Formula; Space group; Case; expt.; Theory; Remark; Result
rhombohedral antimony tritelluride; R-3m; -; hole mass = 0.049 m_e (in the basal plane, upper valence band, cyclotron mass, B parallel to c), hole mass = 0.59 m_e (single crystal, along c, p-type, one type of hole, reflectivity); r²SCAN+rVV10; -; "hole mass (in the ab plane) 0.091 m_e; hole mass (along c) 0.24 m_e"
HfRuCuSi2; I-4m2; +2.25% biaxial strain in the (001) plane; -; HISS; -; lowest optical phonon at the zone centre (negative if imaginary) 112.6 cm⁻¹
NbW2Mo3; Cmmm; -; -; DFT-r2SCAN; -; "states at the Fermi level per eV per atom of its element (Nb 4d) 0.39; states at the Fermi level per eV per atom of its element (W 5d) 0.31; states at the Fermi level per eV per atom of its element (Mo 4d) 0.38"
ZnP2; P63/mmc; -; -; DFT-PBEsol; -; lowest optical phonon at the zone centre (negative if imaginary) 69.98 cm⁻¹
Rb₃Pu₃SbSe₈; R-3m; -; -; r²SCAN+rVV10; -; "magnetisation 0.33 T; spin polarisation at Fermi level 100 %"
La4Cu2In5; P2/m; -; -; DFT-r2SCAN; -; "interband ε2 (3 eV) 11; interband ε2 (5 eV) 6.4"
intermetallic Mo₄CrW₅Co₂; C2/m; -; -; DFT-r2SCAN; -; theoretical band gap 0.00 eV
ZnSe (zinc monoselenide); P6₃mc; -; "ZnSe (F-43m): cohesive energy = 2.58 eV per atom (bulk 3D crystal); ZnSe (cubic, F-43m): density = 5.266 g/cm³ (300 K)"; DFT-r2SCAN; -; "energy above hull 0.0 meV/atom; cohesive energy 2.85 eV/atom; density 5.27 g/cm³"
YScO₃ (yttrium orthoscandate); P6₃cm; Sc-on-Y antisite (ScY), 4b position, (x, y, z) = (1/3, 2/3, 0.04), growth chemical potentials giving the defect its lowest E_form; -; r²SCAN with HSE06 band edges; -; formation energy with Fermi level at valence band top (charge 0) 0.53 eV
In2PSb; R3m; -; -; DFT-PBEsol; without LO-TO splitting; highest zone-center phonon frequency 305 cm⁻¹
B20 PdGa (110) surface; -; top layer Ga, then PdGa; -; DFT-r2SCAN; -; surface energy 1.32 J/m²
Ir(111)/ZnO(10−10) stack; -; -; -; r²SCAN+rVV10; -; spacing 2.18 Å
sodium mercury gold bromide Na₂HgAuBr₆; P1; -; -; DFT-HSE06; -; "sizes of the largest moments within atomic spheres (Au) 0.39 μB; sizes of the largest moments within atomic spheres (Br) 0.11 μB"
yttrium copper manganese germanide YCuMnGe₂; I-4m2; uniaxial [110] strain of -1.5%; -; HISS; -; theoretical band gap 0.00 eV
ZnIn2Te2S2; P1; -; -; r²SCAN+rVV10; -; "mean Bader basin volume (Zn) 15.2 Å³; mean Bader basin volume (In) 21.4 Å³; mean Bader basin volume (Te) 40.2 Å³; mean Bader basin volume (S) 30.4 Å³"
MgVBO4; Cmcm; -; -; r²SCAN+U; -; distance to the next valence band of its spin 0.00 eV
intermetallic MgZrZn₂; P4/mmm; -; -; PET-MAD-S 1.6 (machine-learned potential); -; "shear modulus (Hill average) 34.67 GPa; Young's modulus (Hill average) 90.06 GPa; elastic constant C11 103.3 GPa; elastic constant C12 64.76 GPa; elastic constant C13 62.66 GPa; elastic constant C33 87.70 GPa"
intermetallic Mg₂Pd₄Au₃; C2/m; -; -; DFT-r2SCAN; -; "states at the Fermi level per eV per atom of its element (Pd 4d) 0.21; states at the Fermi level per eV per atom of its element (Au 5d) 0.074"
In₆TeO₁₂; R-3; conduction electrons; -; HSE06 + SOC; -; "highest power factor over relaxation time (300 K) 2.0 ×10¹⁰ W/(m K² s); highest power factor over relaxation time (600 K) 5.4 ×10¹⁰ W/(m K² s); highest power factor over relaxation time (900 K) 9.8 ×10¹⁰ W/(m K² s)"
scandium indium sulfide ScInS₂; R3m; -; -; DFT-r2SCAN; signs depend on the cell's orientation; "ions' part of the Pockels coefficient (r33) 22.7 pm/V; ions' part of the Pockels coefficient (r13) 7.42 pm/V; ions' part of the Pockels coefficient (r22) -4.90 pm/V; ions' part of the Pockels coefficient (r51) -1.68 pm/V"
Na₂BaMg(PO₄)₂; P-3; -; -; DFT-r2SCAN; -; "nearest neighbours (P–O) 1.53 Å; nearest neighbours (Mg–O) 2.07 Å; nearest neighbours (Na–O) 2.39 Å; nearest neighbours (Ba–O) 2.79 Å"
bismuth magnesium telluride Bi₄MgTe₇; P-3m1; -; -; r²SCAN+rVV10 and r²SCAN; -; "electron Frohlich coupling 0.445; electron polaron binding 7.1 meV; electron polaron mass 0.20 m_e; hole Frohlich coupling 0.504; hole polaron binding 8.0 meV; hole polaron mass 0.27 m_e"
intermetallic Zr₄AgGa; I422; -; -; DFT-PBEsol; -; resistivity at 300 K 97.2 μΩ cm
ZnWO4; P2/c; S substituting for O (2-fold site), 1 in 16; -; WC; -; "theoretical widest gap near the Fermi level 2.401 eV; theoretical gap between filled and empty levels 2.401 eV"
rubidium sodium manganese bromide RbNa₂MnBr₆; P1; -; -; r²SCAN+U+rVV10; -; "distance to the next valence band of its spin 0.11 eV; distance to the valence top of the other spin 0.06 eV"
Ta₄CN; C2/m; -; -; DFT-r2SCAN; -; "mean phonon frequency (Ta) 153 cm-1; mean phonon frequency (C) 642 cm-1; mean phonon frequency (N) 528 cm-1"
Y₄ZnC₂Bi; P-6m2; -; -; DFT-r2SCAN; -; "log moment slope with log volume 0.28; hydrostatic bulk modulus 77.1 GPa"
plutonium iridium silicide PuIr₆Si₄; P-6m2; -; -; DFT-r2SCAN; -; formation energy -0.85 eV per atom
NaCl-type terbium monoantimonide; -; -; -; r²SCAN+rVV10; -; "mean Bader charge (Tb) 1.62 e; mean Bader charge (Sb) -1.62 e"
LaMn4Se8; R-3m; neutral Se vacancy (site 2 of 2), 26-atom cell, from the pure elements; -; SOGGA; doubtful: it includes the strain energy of another functional's geometry; formation energy 1.54 eV
CaCO3; P-1; -; -; DD-r²SCANH; -; excess of the least direct gap over the band gap by DD-r2SCANH 0.22 eV
tantalum niobium boride TaNb₂B₄; Immm; (101) slab, top layer B, then Nb; -; DFT-r2SCAN; -; surface energy 3.38 J/m²